First-principles data

* Sm₃NS₃ (space group Pnma, no. 62): DFT-r2SCAN cell volume V (28 atoms) 625.5 Å³
* gold(III) chloride (AuCl₃) (space group P2₁/c, no. 14): DFT-HSE06 conventional cell volume 539.4 Å³, number of atoms in the cell 16
* CuSe₃Br (space group Pmna, no. 53): DFT-PBE unit cell volume (Z = 4) 559.8 Å³, volume per atom 27.99 Å³
* intermetallic SnNi₃ (space group I4/mmm, no. 139): DFT-PBEsol cell volume V (Z = 4) 199.2 Å³
* trigonal magnesium bismuthide: DFT-PBE cell volume (5 atoms) 142.8 Å³
* hexagonal diamond Sn (space group P63/mmc): DFT-PBEsol unit cell volume (4 atoms) 139.5 Å³
* Ce3TlC (space group Pm-3m): DFT-r2SCAN volume of the conventional unit cell 128.6 Å³, number of atoms in the cell 5, volume per atom 25.71 Å³
* thortveitite-type Mg2As2O7 (space group C2/m): r2SCAN+U unit-cell volume (Z = 2) 259.8 Å³, volume per atom 11.81 Å³
* ZrPtS₄ (zirconium platinum sulfide) (space group P1̄, no. 2): r2SCAN+D3(BJ) unit cell volume 507.6 Å³, number of atoms in the cell 24
* CaClF3 (space group Amm2): DFT-r2SCAN unit cell volume 172.4 Å³, number of atoms in the cell 10
* Ba₄CoCuSi₆ (barium cobalt copper silicide) (space group Fmm2, no. 42): DFT-r2SCAN conventional cell volume 1206 Å³, number of formula units Z 4, volume per atom 25.13 Å³
* AgI (space group F-43m): DFT (LDA) conventional cell volume 257.9 Å³, number of formula units Z 4
* Li₆KAsSe₂ (space group R3̄m, no. 166): DFT-r2SCAN unit cell volume (hexagonal axes, Z = 3) 545.1 Å³
* BAlP2 (space group P-4m2): DFT-r2SCAN unit cell volume 63.64 Å³, number of formula units Z 1, volume per atom 15.91 Å³
* Hg₄CdSTe₄ (space group Imm2, no. 44): Stillinger-Weber (force field) unit cell volume (20 atoms) 635.5 Å³
* intermetallic Ni₂Cu₃ (space group R3̄m, no. 166): DFT-PBEsol volume of the conventional unit cell (hexagonal axes, 15 atoms) 162.8 Å³
* Na₂CoSe₂ (sodium cobalt selenide) (space group Ibam, no. 72): DFT-r2SCAN unit-cell volume (20 atoms) 458.4 Å³
* V3S4 (space group P63/m): DFT-PBEsol volume of the conventional unit cell 221.9 Å³, number of formula units Z 2, volume per atom 15.85 Å³
* intermetallic NaCu₂ (space group Fd3̄m, no. 227): r2SCAN+SOC cell volume (Z = 8) 364.2 Å³
* sphalerite-type cadmium telluride: DFT-PBEsol unit cell volume (Z = 4) 273.7 Å³, volume per atom 34.22 Å³
* ZnCdO2 (space group Cm): CHGNet 0.3.0 (machine-learned potential) cell volume (24 atoms) 348.7 Å³, volume per atom 14.53 Å³
* tetragonal strontium hafnate (space group I4/mcm, no. 140): PET-OMat-S (machine-learned potential) volume of the conventional unit cell (Z = 4) 277.9 Å³
* CrMoN₂ (chromium molybdenum nitride) (space group P6₃/mmc, no. 194): DFT-r2SCAN unit cell volume 72.09 Å³, number of atoms in the cell 8
* GaInCuAgTe₄ (space group I4̄, no. 82): DFT-HSE06 unit cell volume (16 atoms) 491.6 Å³